Within r2SCAN meta-GGA, Yb₅Re₂O₁₂ (C2/m) is found to have an Yb 5d partial density of states at the Fermi level per eV per Yb atom of 0.023, an Yb 4f partial density of states at the Fermi level per eV per Yb atom of 1.79, a Re 5d partial density of states at the Fermi level per eV per Re atom of 0.34 and an O 2p partial density of states at the Fermi level per eV per O atom of 0.060.
Within r²SCAN+U, Cu₃Co₄O₁₂ (Im3̄) is found to have a Cu 3d partial density of states at the Fermi level per eV per Cu atom of 0.15, a Co 3d partial density of states at the Fermi level per eV per Co atom of 0.84 and an O 2p partial density of states at the Fermi level per eV per O atom of 0.57.
Within r2SCAN meta-GGA, Sr₄MgNb₃O₁₂ (Im3̄m) is found to have a Sr 4d partial density of states at the Fermi level per eV per Sr atom of 0.053, a Nb 4d partial density of states at the Fermi level per eV per Nb atom of 1.39 and an O 2p partial density of states at the Fermi level per eV per O atom of 0.081.
Within r²SCAN+rVV10, BaSrSn2Bi (Imm2) is found to have a Ba 5d partial density of states at the Fermi level per eV per Ba atom of 0.33, a Sr 4d partial density of states at the Fermi level per eV per Sr atom of 0.39, a Sn 5s partial density of states at the Fermi level per eV per Sn atom of 0.046, a Sn 5p partial density of states at the Fermi level per eV per Sn atom of 0.31, a Bi 6s partial density of states at the Fermi level per eV per Bi atom of 0.006 and a Bi 6p partial density of states at the Fermi level per eV per Bi atom of 0.30.
HfMn₂Al₅ (I4/mmm) was studied in r2SCAN meta-GGA, where its Hf 5d partial density of states at the Fermi level per eV per Hf atom equals 0.43, its Mn 3d partial density of states at the Fermi level per eV per Mn atom equals 0.67 and its Al 3p partial density of states at the Fermi level per eV per Al atom equals 0.12.
Ni₃SnSe₄ (C2) was studied in r2SCAN meta-GGA, where its Ni 3d partial density of states at the Fermi level per eV per Ni atom equals 0.60, its Sn 5s partial density of states at the Fermi level per eV per Sn atom equals 0.034, its Sn 5p partial density of states at the Fermi level per eV per Sn atom equals 0.064 and its Se 4p partial density of states at the Fermi level per eV per Se atom equals 0.16.
Within r2SCAN meta-GGA, CaPd3Sn2 (C2/m) is found to have a Ca 3d partial density of states at the Fermi level per eV per Ca atom of 0.34, a Pd 4d partial density of states at the Fermi level per eV per Pd atom of 0.26, a Sn 5s partial density of states at the Fermi level per eV per Sn atom of 0.055 and a Sn 5p partial density of states at the Fermi level per eV per Sn atom of 0.63.
YPdAl (Pbcm) was studied in r2SCAN meta-GGA, where its Y 4d partial density of states at the Fermi level per eV per Y atom equals 0.94, its Pd 4d partial density of states at the Fermi level per eV per Pd atom equals 0.17 and its Al 3p partial density of states at the Fermi level per eV per Al atom equals 0.55.
Within r2SCAN meta-GGA, Pt₂AgAu (C2/m) is found to have a Pt 5d partial density of states at the Fermi level per eV per Pt atom of 0.62, an Ag 4d partial density of states at the Fermi level per eV per Ag atom of 0.040 and an Au 5d partial density of states at the Fermi level per eV per Au atom of 0.12.
Eu₂Cu₅Al₅ (Pmmm) was studied in r2SCAN meta-GGA, where its Eu 5d partial density of states at the Fermi level per eV per Eu atom equals 0.53, its Eu 4f partial density of states at the Fermi level per eV per Eu atom equals 1.38, its Cu 3d partial density of states at the Fermi level per eV per Cu atom equals 0.099 and its Al 3p partial density of states at the Fermi level per eV per Al atom equals 0.39.
Ti2FeAl2 (I41/amd) was studied in r2SCAN meta-GGA, where its Ti 3d partial density of states at the Fermi level per eV per Ti atom equals 0.29, its Fe 3d partial density of states at the Fermi level per eV per Fe atom equals 0.24 and its Al 3p partial density of states at the Fermi level per eV per Al atom equals 0.056.
Within r2SCAN meta-GGA, Pd₂HfIn (P4/mmm) is found to have a Pd 4d partial density of states at the Fermi level per eV per Pd atom of 0.21, a Hf 5d partial density of states at the Fermi level per eV per Hf atom of 0.81, an In 5s partial density of states at the Fermi level per eV per In atom of 0.076 and an In 5p partial density of states at the Fermi level per eV per In atom of 0.40.
Within r2SCAN meta-GGA, Ba₂SrMg₉ (R3̄m) is found to have a Ba 5d partial density of states at the Fermi level per eV per Ba atom of 1.34 and a Sr 4d partial density of states at the Fermi level per eV per Sr atom of 1.21.
V₄CrGa (C2/m) was studied in r2SCAN meta-GGA, where its V 3d partial density of states at the Fermi level per eV per V atom equals 0.73, its Cr 3d partial density of states at the Fermi level per eV per Cr atom equals 0.77, its Ga 4s partial density of states at the Fermi level per eV per Ga atom equals 0.014 and its Ga 4p partial density of states at the Fermi level per eV per Ga atom equals 0.15.
Within r2SCAN meta-GGA, Pd₂InSb (P2₁/c) is found to have a Pd 4d partial density of states at the Fermi level per eV per Pd atom of 0.15, an In 5s partial density of states at the Fermi level per eV per In atom of 0.072, an In 5p partial density of states at the Fermi level per eV per In atom of 0.20, a Sb 5s partial density of states at the Fermi level per eV per Sb atom of 0.054 and a Sb 5p partial density of states at the Fermi level per eV per Sb atom of 0.32.
Within r2SCAN meta-GGA, Ge₂SbO₆ (C2/c) is found to have a Ge 4s partial density of states at the Fermi level per eV per Ge atom of 0.010, a Ge 4p partial density of states at the Fermi level per eV per Ge atom of 0.017, a Sb 5s partial density of states at the Fermi level per eV per Sb atom of 0.29, a Sb 5p partial density of states at the Fermi level per eV per Sb atom of 0.012 and an O 2p partial density of states at the Fermi level per eV per O atom of 0.060.